Simulation summary

MACE-MPA-0 (machine-learned potential) run on tetragonal TiNbRu2 in P4/mmm finished: volume of the conventional unit cell (Z = 1) = 61.07 Å³
PBEsol run on fluorite-type PtSn2 in Fm-3m finished: volume of the conventional unit cell (12 atoms) = 268.4 Å³
r²SCAN+rVV10 run on rhombohedral BaHgTe2 in R-3m finished: volume of the conventional unit cell (hexagonal axes) = 630.2 Å³, number of formula units Z = 3
MACE-MPA-0 (machine-learned potential) run on tetragonal Cu5Zn4Sn in P4/mmm finished: volume of the conventional unit cell = 141.3 Å³, number of formula units Z = 1
r2SCAN run on GeCu in P63/mmc finished: volume of the conventional unit cell (Z = 2) = 60.91 Å³
PBEsol run on trigonal CaCd2As2 in P-3m1 finished: volume of the conventional unit cell = 117.8 Å³, number of atoms in the cell = 5
r2SCAN run on Fe3Co14Ni6B6 in R-3m finished: volume of the conventional unit cell (hexagonal axes) = 841.3 Å³, number of atoms in the cell = 87, volume per atom = 9.670 Å³
PBEsol run on YZnAl in P63/mmc finished: volume of the conventional unit cell = 119.9 Å³, number of atoms in the cell = 6, volume per atom = 19.99 Å³
mBEEF run on cubic Co3Ge in Pm-3m finished: volume of the conventional unit cell = 47.06 Å³, number of formula units Z = 1
PBEsol run on rhombohedral CaCP2 in R-3m finished: volume of the conventional unit cell (hexagonal axes, 12 atoms) = 315.3 Å³
MS0 run on rhombohedral Sc2In2GaN5 in R-3m finished: volume of the conventional unit cell (hexagonal axes) = 346.3 Å³, number of formula units Z = 3
PBE run on monoclinic Sc2CoRuO6 in C2/m finished: volume of the conventional unit cell (20 atoms) = 220.9 Å³